First-principles data

Formula, Symmetry, Theory, Remark, Largest atomic magnetic moment [Bohr magnetons], Magnetization [T], Ferromagnetic stabilization energy relative to the lowest competing magnetic order [meV per magnetic atom]
tetragonal CoSnWO6, P4_2nm, r²SCAN+U, -, 2.61, 0.00, -2
NaMnSi2O6, C2/c, r²SCAN+rVV10, the magnetic order is undecided, 3.26, 0.44, 0.1
monoclinic TlAgCuO4, C2/c, r2SCAN, -, 0.57, 0.00, -10.9
RbGd2F7, P-421m, PBE, -, 6.80, 0.00, -1